First-principles data

## Cu₂WTe₄ (space group P4̄2m)
r²SCAN+rVV10 results
mean on site force constant (Cu): 94 N/m
mean on site force constant (W): 340 N/m
mean on site force constant (Te): 135 N/m

## CsCa(CO₃)F (space group P6̄2m)
DFT-r2SCAN results
mean on site force constant (Cs): 51 N/m
mean on site force constant (Ca): 130 N/m
mean on site force constant (C): 893 N/m
mean on site force constant (O): 378 N/m
mean on site force constant (F): 58 N/m

## barium zinc oxysulfide (space group Cmcm)
DFT-r2SCAN results
mean on site force constant (Ba): 84 N/m
mean on site force constant (Zn): 145 N/m
mean on site force constant (O): 123 N/m
mean on site force constant (S): 113 N/m

## LiCaAs (space group Pnma)
DFT-r2SCAN results
mean on site force constant (Li): 48 N/m
mean on site force constant (Ca): 75 N/m
mean on site force constant (As): 88 N/m